Simulation summary

DFT (PBEsol) predicts that Ca₃H₂I₄ [I4/mmm] has a unit cell volume (Z = 2) of 678.0 Å³.
PET-MAD-S 1.6 (machine-learned potential) gives theta-CuAl₂ a unit cell volume of 173.8 Å³, a number of formula units Z of 4 and a volume per atom of 14.49 Å³.
rVV10 predicts that Xe [Fm-3m] has a unit cell volume (4 atoms) of 217.2 Å³.
DFT (r2SCAN) gives Fe₂SrP₂ [I4/mmm] a unit cell volume (Z = 2) of 177.2 Å³ and a volume per atom of 17.72 Å³.
DFT (r2SCAN) predicts that CuSi₂ [Pmma] has a unit cell volume of 1298 Å³ and a number of atoms in the cell of 78.
r²SCAN+rVV10 predicts that CeCs₂B₆O₁₂ [R3̄] has a unit cell volume (hexagonal axes, Z = 3) of 878.8 Å³.
DFT (LDA) gives zinc-blende AlP [F4̄3m] a unit cell volume of 160.7 Å³ and a number of atoms in the cell of 8.
PET-OMAD-S (machine-learned potential) predicts that VNb₄TaN₆ [Amm2] has a unit cell volume (24 atoms) of 243.0 Å³ and a volume per atom of 10.12 Å³.
DFT (r2SCAN) gives NiZn₂O₄ [P4₁22] a unit cell volume (28 atoms) of 281.1 Å³.
DFT (r2SCAN) gives Au₅Ba [P6/mmm] a unit cell volume of 133.5 Å³, a number of atoms in the cell of 6 and a volume per atom of 22.25 Å³.
DFT (PBEsol) predicts that GaIn₆Mg₅ [Immm] has a unit cell volume of 535.9 Å³, a number of formula units Z of 2 and a volume per atom of 22.33 Å³.
r²SCAN+rVV10 predicts that SrHgSiSe4 [Ama2] has a unit cell volume of 763.0 Å³ and a number of formula units Z of 4.
DFT (r2SCAN) gives Fe₅NiO₆F₂ [R3̄m] a unit cell volume (hexagonal axes, Z = 3) of 455.7 Å³.
OFR2 gives Zr3Mo [Immm] a unit cell volume (8 atoms) of 164.9 Å³.
DFT (r2SCAN) predicts that Sn₂MnLu [C2/m] has a unit cell volume (16 atoms) of 386.2 Å³.
DFT (r2SCAN) gives LuY₂LaO₆ [P3m1] a unit cell volume (10 atoms) of 140.4 Å³.